* tetragonal CeCuGa<sub>3</sub> intermetallic [I4mm, No. 107]: r2SCAN meta-GGA width of hyperbolic range 0.00 eV, mean interband ε2 from 800 to 2500 nm 40
* monoclinic scandium zirconium iron silicide (ScZrFeSi<sub>2</sub>) [C2/m, No. 12]: r2SCAN meta-GGA elastic constant (C44) 94.3 GPa, elastic constant (C55) 80.5 GPa, elastic constant (C66) 103 GPa, elastic constant (C15) -9.4 GPa, elastic constant (C25) -0.7 GPa, elastic constant (C35) 1.1 GPa
* La2ZnZrO6 [R-3]: r2SCAN meta-GGA nearest neighbours (Zr–O) 2.08 Å, nearest neighbours (Zn–O) 2.11 Å, nearest neighbours (La–O) 2.36 Å
* KSrNb2O6F [Immm], at 300 K: r2SCAN meta-GGA cubic forces at classical thermal displacements percent of harmonic 15, four phonon percent of heat carrying phonons scattering 14, tunnelling percent of conductivity 21
* cinnabar-type HgSe [P3221]: HSE06 hybrid DFT theoretical band gap 1.42 eV; vs observed: HgSe (F-43m): band gap = 0.0 eV (zero-gap material)
* CePt [Cmcm], (010) surface, ending in Ce over Pt: r2SCAN meta-GGA moment within spheres of topmost atoms (Ce) 1.09 μB
* monoclinic barium strontium magnesium silicide (Ba<sub>4</sub>SrMg<sub>3</sub>Si<sub>4</sub>) [Pm, No. 6]: LAK (remark: doubtful) hole mass (harmonic mean over directions) 0.809 m_e
* SrIn2S4 [Fddd], interstitial H: DD-RSH-CAM transition level above valence band (+1/-1) 2.74 eV, transition level below conduction band (+1/-1) 1.09 eV
* orthorhombic NiGe [Pnma, No. 62], under +2.25% shear between [010] and [100]: PBEsol+DMFT largest lasting moment of a d shell in the paramagnet 0.029 μB, largest instantaneous moment of a d shell 0.985 μB, mass enhancement of the quasiparticles 1.155
* K3Tb(PO4)2 [P21/m]: r2SCAN meta-GGA electron density of states mass 0.65 m_e, effective density of conduction states at 300 K 1.3e+19 per cm³, distance to the next conduction band 0.43 eV, hole mass 10 m_e, hole density of states mass 17 m_e, effective density of valence states at 300 K 1.7e+21 per cm³
* tetragonal Ca<sub>6</sub>MgAl intermetallic [I4/mmm, No. 139], (101) surface, terminated by a half-occupied layer of Mg over Ca: r2SCAN meta-GGA outer atoms move out from slab middle (Mg) -0.04 Å
* PdPtTe3 [R-3m]: the bands' velocities (r²SCAN, with PBEsol's spin-orbit correction) plasma energy in r2SCAN, with any correction for spin-orbit coupling 3.43 eV